Simulation summary

* monoclinic Pt5Se4(001) on a tetragonal Ca4As2O(001) substrate: r2SCAN+rVV10 (remark: this method failed a lab check: work of separation) work of separation 1.25 J/m²
* R-3m La2GeI2(0001) on C2/m As2Te3(001): r2SCAN+rVV10 work of separation 0.222 J/m², shortest distance across 3.61 Å, interface dipole -0.0970 eV
* W(110) on Sn-ended Zr2SnC(0001) (211 MAX structure): r2SCAN+rVV10 work of separation 3.62 J/m², work of adhesion (at most twice the metal's surface energy) 3.62 J/m², contact angle 94.3 degrees, spacing 2.34 Å
* monoclinic Sb2AsS2(20-1) on a monoclinic Bi2In4S9(001) substrate: r2SCAN+rVV10 work of separation 0.476 J/m², shortest distance across 3.30 Å, interface dipole -0.304 eV
* Fm-3m Ag(100) on P-3m1 La2O2S(0001): r2SCAN+rVV10 (remark: this method failed a lab check: work of separation) work of separation 0.754 J/m²
* cubic ThN(100) on a NaCl-type LaBi(100) substrate: r2SCAN+rVV10 work of separation 1.18 J/m², shortest distance across 2.63 Å, contact potential -1.40 eV
* rhombohedral RbSmO2(0001) on an InSe(0001) [P-6m2] substrate: r2SCAN+rVV10 work of separation 0.29 J/m², shortest distance across 3.61 Å
* Ag(111) on SiO2(0001) (quartz structure): r2SCAN+rVV10 (remark: this method failed a lab check: a work of adhesion's change between two substrates) work of separation 0.32 J/m², work of adhesion (at most twice the metal's surface energy) 0.32 J/m², contact angle 138 degrees [observed: Ag on SiO2: work of adhesion 0.174 J/m² (1373 K, liquid metal, in He-5%H2, sessile drop)]
* Cu3Au-type NbIr3(111) on an orthorhombic CaAg(010) substrate: r2SCAN+rVV10 work of separation 2.53 J/m², shortest distance across 2.73 Å, contact potential 2.61 eV
* R-3m KNdTe2(10-14) on P42/mnm SnO2(100): r2SCAN+rVV10 work of separation 1.02 J/m², shortest distance across 2.33 Å, interface dipole -1.35 eV
* tetragonal AgGaS2(101) on a cubic ZnSe(110) substrate: r2SCAN+rVV10 work of separation 0.396 J/m², shortest distance across 2.38 Å, interface dipole -0.169 eV
* cubic Pd3Sn(110) on an orthorhombic Ca3SiO(100) substrate: r2SCAN+rVV10 (remark: this method failed a lab check: work of separation) work of separation 2.49 J/m²
* R-3c Ba3W2O9(01-12) on Ama2 Sr2GeSe4(010): r2SCAN+rVV10 work of separation 0.87 J/m², shortest distance across 2.43 Å, interface dipole -0.39 eV
* Fm-3m Li2O(111) on I41/amd SrCu2O2(100): r2SCAN+rVV10 work of separation 0.889 J/m², shortest distance across 1.90 Å, interface dipole -0.726 eV
* cubic AlP(110) on a tetragonal InGaP2(100) [zincblende (110)] substrate, lattice match 3: r2SCAN+rVV10 work of separation 1.22 J/m², shortest distance across 2.23 Å, interface dipole -0.15 eV
* CaF2-type NiSi2(111) on a hexagonal Pt2Si3(0001) substrate: r2SCAN+rVV10 work of separation 2.90 J/m², shortest distance across 2.57 Å, contact potential 0.408 eV
* palmierite-type Ba3V2O8(0001) on a rhombohedral Sb2Te3(0001) substrate: r2SCAN+rVV10 work of separation 0.25 J/m², shortest distance across 3.50 Å, interface dipole -0.46 eV
* tetragonal NbP(101) on a hexagonal CaP(10-10) substrate: r2SCAN+rVV10 (remark: this method failed a lab check: work of separation) work of separation 1.89 J/m²
* trigonal CaCd2Sb2(0001) on a cubic Cs2TeBr6(111) substrate: r2SCAN+rVV10 work of separation 0.47 J/m², shortest distance across 2.87 Å, interface dipole -0.31 eV
* NaCl-type NdS(100) on a cubic Th3P4(100) substrate: r2SCAN+rVV10 (remark: this method failed a lab check: work of separation) work of separation 1.30 J/m²
* orthorhombic ZrPtGe(001) on a face-centered cubic Au(111) substrate: r2SCAN+rVV10 work of separation 2.62 J/m², shortest distance across 2.65 Å, contact potential -0.767 eV
* P4/nmm LaOF(100) on Cmcm TlI(010): r2SCAN+rVV10 work of separation 0.49 J/m², shortest distance across 2.53 Å, interface dipole -1.41 eV
* tetragonal HfH2(101) on an α-Al(111) substrate: r2SCAN+rVV10 work of separation 1.96 J/m², shortest distance across 2.01 Å, contact potential -0.291 eV
* cubic CdSe(110) on an orthorhombic Sr3GeO(100) substrate: r2SCAN+rVV10 work of separation 1.41 J/m², shortest distance across 2.51 Å, interface dipole 2.91 eV
* orthorhombic NiSi(011) on a monoclinic NbSb2(001) substrate, lattice match 3: r2SCAN+rVV10 work of separation 2.81 J/m², shortest distance across 2.48 Å, contact potential 1.05 eV
* monoclinic TaAs2(20-1) on a tetragonal V3B2(201) substrate: r2SCAN+rVV10 work of separation 3.19 J/m², shortest distance across 2.00 Å, contact potential 0.592 eV
* W(110) in contact with GaN(11−20): r2SCAN+rVV10 (remark: this method failed its lab check) work of separation 3.07 J/m², work of adhesion (at most twice the metal's surface energy) 3.07 J/m², contact angle 102 degrees
* CuAu-type NbIr(110) on a cubic LaSe(100) substrate: r2SCAN+rVV10 work of separation 2.35 J/m², shortest distance across 2.74 Å, contact potential 2.27 eV
* Fm-3m Li2Te(110) on C2/m Ga2O3(100): r2SCAN+rVV10 work of separation 0.336 J/m², shortest distance across 2.00 Å, interface dipole 0.647 eV
* Cmcm V2B3(010) on P42/mnm MgF2(100): r2SCAN+rVV10 (remark: this method failed a lab check: work of separation) work of separation 1.14 J/m²
* P-4m2 AlInP2(112) [zincblende (110)] on R-3m NaScO2(0001): r2SCAN+rVV10 work of separation 0.40 J/m², shortest distance across 2.77 Å, interface dipole 1.90 eV
* Cu3Au(111) in contact with SrO(110): r2SCAN+rVV10 (remark: this method failed a lab check: a work of adhesion's change between two substrates) work of separation 1.27 J/m², work of adhesion (at most twice the metal's surface energy) 1.27 J/m², contact angle 103 degrees